compound	symmetry	functional	result
monoclinic Hf2Cr3Co	C2/m, No. 12	DFT-r2SCAN	NN Cr–Cr separation 2.46 Å; closest Cr–Co contact distance 2.52 Å; closest Hf–Co contact distance 2.79 Å
orthorhombic Sc2ZnAl3	Pmm2, No. 25	DFT-r2SCAN	closest Zn–Al contact distance 2.51 Å; NN Al–Al separation 2.57 Å; closest Sc–Al contact distance 2.98 Å; closest Sc–Zn contact distance 3.00 Å